Calculations on NiAsO3 in P-31m, #162 with r2SCAN yield a max. atomic moment of 1.64 μ_B, a volume magnetization μ_0M of 0.00 T and a min(E_non-FM) − E_FM of -18 meV per magnetic atom.
With HSE06, we obtain for MgAu2SiS4 in I-42m a heat of formation of -0.56 eV atom⁻¹.
Calculations on V_Mo (q = 0) (site 3 of 4) in ordered W0.6875Mo0.3125 in Pm, #6 (supercell of 32 atoms, under tungsten-rich conditions) with r2SCAN+D3(BJ)-ATM yield an E_form of 3.70 eV.
Calculations on ThSrAs2 in R-3m, #166 with r2SCAN+rVV10 yield a m_e* (DOS) of 0.83 m₀, a CB effective density of states at 300 K of 1.9e+19 cm^-3, a spacing of the two lowest CBs of 1.78 eV, an effective hole mass of 0.54 m₀, a hole DOS effective mass of 0.91 m₀ and a valence band effective density of states N_v at 300 K of 2.2e+19 cm^-3.
With Boltzmann equation in r2SCAN, we obtain for ZnSiAsP in I2_12_12_1, #24 a ratio of coherence conductivity κ_c to total lattice thermal conductivity κ_L at 300 K (BTE with the r2SCAN functional) of 0.41 %, a κ_L,max/κ_L,min at 300 K (r2SCAN, BTE) of 1.08, a r2SCAN phonon thermal conductivity κ_ph in the direction of poorest heat conduction at 300 K of 19.06 W/(m·K), a r2SCAN BTE mode-averaged phonon linewidth normalized by frequency at 300 K of 0.71 % and an average lattice thermal conductivity at 300 K from the Boltzmann transport equation with r2SCAN of 19.93 W/(m·K).
With r2SCAN, we obtain for NdNaS2 in R-3m, #166 (at T = 600 K) a 50% thermal conductivity accumulation frequency of 65 cm⁻¹ and a 90% thermal conductivity accumulation frequency of 115 cm⁻¹.
With r2SCAN, we obtain for Ca3Ge(SO4)2(OH)6·3H2O in P63/mmc a Ca root mean square displacement (1D RMSD) at 298 K of 0.092 Å, a Ge root mean square displacement (1D RMSD) at 298 K of 0.075 Å, a H root mean square displacement (1D RMSD) at 298 K of 0.170 Å, a S root mean square displacement (1D RMSD) at 298 K of 0.084 Å and an O root mean square displacement (1D RMSD) at 298 K of 0.115 Å.
Calculations on Fm-3m NaF(100)/Fd-3m Si(110), lattice match 2 with r2SCAN+rVV10 yield a work of separation of 0.393 J m-2, a minimum distance across the interface d_min of 1.70 Å and a potential step due to the interface dipole of -1.98 eV.
Calculations on Tl-2212 (Tl-2212) with HSEsol yield a θ_D of 362 K. As measured, it has a Debye temperature of 254 K.
With r2SCAN, we obtain for Sr2Au4Zn3In in P-4m2 a DOS at E_F with SOC of 0.42 per eV per atom.
Calculations on O_P in β-zinc diphosphide in P2_1/c, #14 (4e site (0.08, 0.74, 0.89)) with r2SCAN with HSE06 band edges yield a luminescence band width at 300 K for capture of a hole by the defect with charge -1 of 0.32 eV.
With r2SCAN+rVV10, we obtain for MoHf3As6 in Pmc2_1, #26 a V/N of 18.1 Å³ per atom.
Calculations on Cd4Cl3FAt4 in I-42m, #121 with BEEF-vdW yield a harmonic mean of the directional hole effective masses of 1.606 m₀.
Calculations on Ta2Te2Se in C2/m, #12 with r2SCAN+rVV10 yield a modulus of elasticity in shear of 30.6 GPa, a Young modulus of 75.4 GPa, a Poisson ratio of 0.23, a D_calc of 9.28 g/cm^3, a bulk modulus of 37.1 GPa and a universal elastic anisotropy (A_U) of 5.3.
Calculations on TcTiO4 in I4_1md, #109 with r2SCAN yield a maximal altermagnetic spin-splitting energy of 0.63 eV, an average altermagnetic (AM) splitting of opposite-spin bands of 0.138 eV and an E(lowest non-altermagnetic order) − E(lowest altermagnetic order) of 4.0 meV per magnetic atom.
With r2SCAN, we obtain for Ru7B3 in P6_3mc, #186 a modulus of elasticity in shear of 116 GPa, a Young modulus of 310 GPa, a Poisson ratio of 0.34, a D_calc of 10.8 g/cm^3, a bulk modulus of 313 GPa and a universal elastic anisotropy (A_U) of 0.07. Experiment gives it a density of 10.789 g/cm³ (X-ray).
With r2SCAN+U and HSE06, we obtain for Ni3Sr4O9 in P321, #150 a highest infrared-active longitudinal optical mode frequency of 683 cm⁻¹.
With HSE06 with spin–orbit coupling, we obtain for electrons in the conduction band of MoMg3N4 in C2/m, #12 a thermopower at 600 K for a doping level of 1e+18 cm⁻³ of -662 uV/K, a thermopower at 600 K for a doping level of 1e+19 cm⁻³ of -464 uV/K, a thermopower at 600 K for a doping level of 1e+20 cm⁻³ of -272 uV/K and a thermopower at 600 K for a doping level of 1e+21 cm⁻³ of -116 uV/K.
With r2SCAN, we obtain for Ni5Ti3P4 in Pm, #6 a heat of formation of -0.97 eV atom⁻¹.
With HSE06, we obtain for Ce3LaRb4Se8 in R-3m, #166 a theoretical E_g of 3.00 eV.
With r2SCAN+rVV10 with HSE06 band edges, we obtain for As_Te in Nb2SiTe4 in P2_1/c, #14 (4e site (0.38, 0.52, 0.62)) a (0/−) CTL above the VBM of 0.09 eV and a (0/−) CTL below the CBM of 0.29 eV.
With HSE06+D3, we obtain for B2O3NH3 in P21 a theoretical minimum direct energy gap of 6.98 eV, a D_calc of 1.80 g/cm^3 and an E_compound − E_competing phases of 89 meV atom⁻¹.
With r2SCAN, we obtain for ZrHfCS in P6_3mc, #186 a plasma frequency ω_p of 3.35 eV, an rms Fermi velocity ⟨v_F²⟩^(1/2) of 6.44 ×10⁵ m/s, a ρ_0 × λ of 29.9 ×10⁻¹⁶ Ω m², a minimum unscreened plasma frequency of 2.67 eV, a max. plasma freq. of 3.64 eV and a ρ × λ (best axis) of 25.5 ×10⁻¹⁶ Ω m².
With HSE06, we obtain for a-Si0.58Mg0.22Ta0.2O1.3N0.39 (remark: a learned potential made the glass) a theoretical energy gap including band tails of 3.862 eV.